DFT results

crystal  space group  functional  result
intermetallic HfRh  Pmma, orthorhombic  DFT-PBEsol  cell volume 67.51 Å³; number of formula units Z 2
MnNiS2 (manganese nickel sulfide)  R-3m, rhombohedral  DFT-PBEsol  cell volume (hexagonal axes, Z = 3) 172.8 Å³
intermetallic Mo2IrNi  P4/mmm, tetragonal  rMS-RPBEl  cell volume 55.23 Å³; number of formula units Z 1
rock-salt PbSe  Fm-3m  PET-OMATPES (a learned potential that was trained on r²SCAN), at its own relaxed structure and not DFT's  cell volume (8 atoms) 235.9 Å³; volume per atom 29.49 Å³